Computed values

[r²SCAN] W2NiB2 (Immm): stiffness matrix element C11 = 570 GPa, stiffness matrix element C12 = 237 GPa, stiffness matrix element C13 = 262 GPa, stiffness matrix element C22 = 608 GPa, stiffness matrix element C23 = 176 GPa, stiffness matrix element C33 = 599 GPa
[r²SCAN] SrPd4B (Pnma): stiffness matrix element C44 = 33.3 GPa, stiffness matrix element C55 = 59.9 GPa, stiffness matrix element C66 = 33.2 GPa